Computed values

With BLYP, we obtain for α-InCuSe2 a unit cell volume (Z = 4) of 434.6 Å³ and a volume per atom of 27.16 Å³.

With GGA-PBEsol, we obtain for LaNiCuZn (R3m) a unit cell volume (hexagonal axes, 12 atoms) of 216.8 Å³.

Calculations on Pt6Ge2S (P-62m) with MACE-MPA-0 (machine-learned potential) (remark: doubtful: it relaxed to a cell whose proportions differ from the given one's by over 8%) yield a unit cell volume (9 atoms) of 140.6 Å³ and a volume per atom of 15.63 Å³.

Calculations on CoRuSi2 (P4/mmm, tetragonal) with PET-OMat-S (machine-learned potential) yield a unit cell volume of 47.06 Å³ and a number of formula units Z of 1.

Calculations on FeNdO3 (Pnma, orthorhombic) with B3LYP yield a unit cell volume of 244.4 Å³, a number of formula units Z of 4 and a volume per atom of 12.22 Å³.

Calculations on Au3KS2 (P-3m1, trigonal) with r²SCAN yield a unit cell volume of 162.4 Å³ and a number of formula units Z of 1.

Calculations on W4Co4B2AsP (Pm) with MACE-MPA-0 (machine-learned potential) yield a unit cell volume (12 atoms) of 136.6 Å³ and a volume per atom of 11.38 Å³.

Calculations on Cd2Mn9Ho (P63/mmc, hexagonal) with GGA-PBE yield a unit cell volume (Z = 2) of 354.5 Å³.